First-principles data

Calculations on Ba2Pt5Si4 (C2/m) with r²SCAN yield a resistivity × MFP, worst axis of 23.1 ×10⁻¹⁶ Ω m².
Calculations on HfIn (P2/m) with r²SCAN yield a resistivity × MFP, worst axis of 22.5 ×10⁻¹⁶ Ω m².
Calculations on Ga3Rh2Y3 (Cmcm) with r²SCAN yield a resistivity × MFP, worst axis of 45.6 ×10⁻¹⁶ Ω m².
With r²SCAN, we obtain for CaNi9Y2 (R-3m) a resistivity × MFP, worst axis of 21.7 ×10⁻¹⁶ Ω m² and a degree of spin polarization of the current of -5 %.
Calculations on Hf2ZrGa (P4/mmm) with r²SCAN yield a resistivity × MFP, worst axis of 13.5 ×10⁻¹⁶ Ω m².
Calculations on Ca2Ir2InGa3 (Cm) with r²SCAN yield a resistivity × MFP, worst axis of 31.5 ×10⁻¹⁶ Ω m².
With r²SCAN, we obtain for Au4Cu3Ga (Pmma) a resistivity × MFP, worst axis of 10.8 ×10⁻¹⁶ Ω m².
With r²SCAN, we obtain for Cu2ScZn9 (P6/mmm) a resistivity × MFP, worst axis of 16.7 ×10⁻¹⁶ Ω m² and a degree of spin polarization of the current of -6 %.
Calculations on N4Sc2TaTi (P2/m) with r²SCAN yield a resistivity × MFP, worst axis of 11.9 ×10⁻¹⁶ Ω m².
Calculations on Pt2Sc2Zn (P4/mbm) with r²SCAN yield a resistivity × MFP, worst axis of 15.6 ×10⁻¹⁶ Ω m².
Calculations on GaRh3 (Pmmn) with r²SCAN yield a resistivity × MFP, worst axis of 21.8 ×10⁻¹⁶ Ω m².
With r²SCAN, we obtain for Li5Sr2Ag5 (Pmmm) a resistivity × MFP, worst axis of 21.0 ×10⁻¹⁶ Ω m².